Calculated properties

HSE06 gives In3AlP3As in Cm a computed energy band gap of 1.5 eV.

r2SCAN shifted to the HSE06 gap gives CaY2O4 in Fd-3m an absorption threshold for vertical transitions at α = 10 μm⁻¹ of 6.15 eV, a direct absorption coefficient at 589 nm of 0.00 per μm and an ideal solar cell efficiency for a 0.5 μm thick absorber with direct absorption only of 0.0 %.

r2SCAN gives orthorhombic GaLa4Ni3 in Pmm2 a La 5d PDOS at EF (states/eV/La atom) of 0.84, a La 4f PDOS at EF (states/eV/La atom) of 0.087, a Ni 3d PDOS at EF (states/eV/Ni atom) of 0.31, a Ga 4s PDOS at EF (states/eV/Ga atom) of 0.015 and a Ga 4p PDOS at EF (states/eV/Ga atom) of 0.48.

PBEsol predicts that orthorhombic Ir2NiOsTa2Zn2 in C222 (P-4m2 order) has a computed energy band gap of 0.0 eV.

r2SCAN predicts that monoclinic C9Ta10 (11-3) in C2/m has a surface energy of 3.0 J/m².

r2SCAN+rVV10 predicts that trigonal BiCl6LiSn in P-31c has a Bader partial charge averaged over Li sites of 0.91 e, a Bader partial charge averaged over Bi sites of 1.76 e, a Bader partial charge averaged over Sn sites of 1.40 e and a Bader partial charge averaged over Cl sites of -0.68 e.

r2SCAN gives NiSi(100) film on Si(111) substrate, Sc on the Ni site at the interface (1.3×10¹⁴ per cm²) (remark: another sort of site lies lower; an idealized interface; this method failed its lab check) a change in electron barrier height upon doping of 0.08 eV.

r2SCAN gives alpha-Na3O12P3Sc2 a band-gap shift per unit pressure of 52.4 meV/GPa, a computed hydrostatic deformation potential of the gap (dE_g/dlnV) of -4.51 eV, a computed slope of the minimum direct gap vs. ln(V/V0) of -4.73 eV and a bulk modulus of 86.1 GPa.

r2SCAN+SOC gives orthorhombic Cu2O4S in Fddd an intrinsic thermopower at 900 K of -613 uV/K.

r2SCAN+rVV10 predicts that TiC (100)/Cu6Sn5 (110) has a work of separation W_sep of 1.86 J/m², a closest atomic contact across the interface of 1.92 Å and a ΔΦ (TiC relative to Cu6Sn5) of 0.0907 eV.

r2SCAN+DMFT at 600 K with a fixed double counting, paramagnetic predicts that tetragonal Cr4Hf in P4/nmm (double counting: fixed, bands: r2scan, kelvin: 600) has a DMFT gap in the paramagnetic phase of 0.0 eV, a DFT+DMFT mass enhancement factor of 1.27, a Sommerfeld constant per formula unit calculated within DMFT of 18.3 mJ/(mol K²), a DMFT long-time local moment along one axis in the paramagnetic state, maximum over sites of 0.33 μB and a highest DMFT-calculated instantaneous local moment along the quantization axis of 2.02 μB.

r2SCAN with HSE06 band edges predicts that Li replacing Mg in wurtzite-stannite Cu2MgS4Si (in the growth that favours it most) has a defect formation energy at the valence band maximum (q = 0) of 0.83 eV and a defect formation energy at the valence band maximum (q = -1) of 1.04 eV.

r2SCAN+rVV10 gives RbTbSe2 (10-14)/CdSnAs2 (110) a work of separation W_sep of 0.542 J/m², a closest atomic contact across the interface of 2.68 Å and a dipole potential step across the interface of -0.983 eV.

r2SCAN+U predicts that hexagonal BaCo3Ge3O12Pb2 in P63 has an atomic volume of 16 Å³ per atom.

r2SCAN+rVV10 predicts that ZnVF6 in P312 (remark: doubtful: the run may have ended in a false, metastable or unconverged electronic or spin state) has a DOS near EF (about ±0.2 eV) of 0.632 states/eV per atom.

r2SCAN+rVV10 predicts that hexagonal MoSe3TeW in P-6m2 (at 600 K) has a grain-interior phonon thermal conductivity parallel to a at 100 nm grain size of 12 W/mK, a κL along b in a single 100 nm grain of 12 W/mK and a lattice thermal conductivity along the c axis within a single 100 nm grain of 0.33 W/mK.